Computed values

Crystal & Space group & Theory & Result & experimental value \\
\hline
monoclinic PbZnInBr$_{5}$ & C2/c & r²SCAN+rVV10 & hull distance 58 meV/atom; cohesive energy 2.76 eV atom⁻¹; ρ 4.75 g cm⁻³; formation energy with SOC -0.867 eV atom⁻¹ & - \\
monoclinic AgNpBr$_{4}$ & P2/m & r²SCAN+rVV10 & hull distance 74 meV/atom; cohesive energy 3.71 eV atom⁻¹; ρ 5.91 g cm⁻³; formation energy with SOC -1.337 eV atom⁻¹ & - \\
rhombohedral chromium(III) oxyhydroxide & R3m & r²SCAN+U+rVV10 & hull distance 20 meV/atom; ρ 4.10 g cm⁻³ & CrO(OH) (bracewellite, Pnma): density = 4.47 g/cm³ (single crystal) \\
Lu2Co7 & R-3m & DFT-r2SCAN & hull distance 22 meV/atom; cohesive energy 4.78 eV atom⁻¹; ρ 10.18 g cm⁻³ & - \\